Calculated properties

When TaW₃ in Cmcm is calculated with r2SCAN, the net moment is 0.00 μB/formula unit.

We ran r2SCAN on YMnZn₁₁ in C2/m and found that its net moment is 0.00 μB/formula unit.

We ran r2SCAN on TcPoS in F-43m and found that its net moment is 0.00 μB/formula unit.

When Fe2Ni5 in C2/c is calculated with r2SCAN, the net moment is 9.59 μB/formula unit.

We ran PBE on FePtSb in P-62m (remark: another spin order may be lower) and found that its net moment is 2.69 μB/formula unit.

We ran r²SCAN+U on Cs₂Mn(SO₄)F₃ in P2₁/c and found that its net moment is 0.00 μB/formula unit.

We ran HSEsol on CsHgSbSe₃ in Cmc2₁ and found that its net moment is 0.00 μB/formula unit.

When SnVO4 in I41md is calculated with r2SCAN (remark: the magnetic order is undecided), the net moment is 1.00 μB/formula unit.

When LiIrGa₂ in Fm-3m is calculated with r2SCAN, the net moment is 0.00 μB/formula unit.

We ran r²SCAN+rVV10 on MgAlSb in Cm and found that its net moment is 0.00 μB/formula unit.

We ran r²SCAN+rVV10 on HfTeSe in C2/m and found that its net moment is 0.00 μB/formula unit.

When Ta2Cr3Pd7 in P-3m1 is calculated with r2SCAN, the net moment is 0.00 μB/formula unit.

We ran r2SCAN on WP₂O₇ in I-42d and found that its net moment is 0.00 μB/formula unit.

We ran r2SCAN on Hf₂GeSi₃ in C222₁ and found that its net moment is 0.00 μB/formula unit.

We ran r2SCAN on Fe4Rh3Pd in Im-3m and found that its net moment is 16.45 μB/formula unit.

We ran r2SCAN on CuAuO₂ in P6₃/mmc and found that its net moment is 1.7 μB/formula unit.

When trirutile FeTa₂O₆ is calculated with PBE, the net moment is 0.00 μB/formula unit.

We ran r²SCAN+rVV10 on FeSCl in Pca2₁ and found that its net moment is 0.00 μB/formula unit.

We ran PBE on La₂NiPtO₆ in P2₁/c and found that its net moment is 2.0 μB/formula unit.

We ran r²SCAN+rVV10 on B2 YRh and found that its net moment is 0.00 μB/formula unit.

We ran r²SCAN+U on LuCu6Ta7O22 in P2/c and found that its net moment is 0.00 μB/formula unit.

When Hf₂FeCu in Fm-3m is calculated with r²SCAN+rVV10, the net moment is 0.36 μB/formula unit.

We ran PBE on Ba₂BiAs₂ in Fmmm and found that its net moment is 0.00 μB/formula unit.

We ran r2SCAN on KPb2F5 in Imm2 and found that its net moment is 0.00 μB/formula unit.